Simulation summary

r2SCAN+rVV10 gives ZnInGaTeSe3 in P1 a cv at 298 K of 0.271 J g⁻¹ K⁻¹.

r2SCAN+U predicts that K₆Na₂MnW₆O₂₄·12H₂O in R-3m has a cv at 298 K of 0.577 J g⁻¹ K⁻¹.

r2SCAN+U gives VAlO₃ in P-1 a cv at 298 K of 0.687 J g⁻¹ K⁻¹.

r²SCAN gives HgCu₂SiTeS₃ in Cm a cv at 298 K of 0.313 J g⁻¹ K⁻¹.

r²SCAN predicts that La₃SiN₄F in Pnma has a cv at 298 K of 0.340 J g⁻¹ K⁻¹.

r2SCAN+U predicts that MgNi2TeO6 in P21/c has a cv at 298 K of 0.510 J g⁻¹ K⁻¹.

r²SCAN gives Bi₂LaO₄I in P4/mmm a cv at 298 K of 0.234 J g⁻¹ K⁻¹.

r²SCAN predicts that BaAs₂O₆ in P6₃/mcm has a cv at 298 K of 0.414 J g⁻¹ K⁻¹.

r2SCAN+rVV10 gives Ca3MgSe4 in P4/mmm a cv at 298 K of 0.412 J g⁻¹ K⁻¹.

r²SCAN gives Al₂Rb₂Sb₂O₇ in P-3m1 a cv at 298 K of 0.425 J g⁻¹ K⁻¹.

r²SCAN gives SrK₂P₄O₁₂ in I-4 a cv at 298 K of 0.654 J g⁻¹ K⁻¹.

r²SCAN gives KVO₆S in P2₁2₁2₁ a cv at 298 K of 0.704 J g⁻¹ K⁻¹.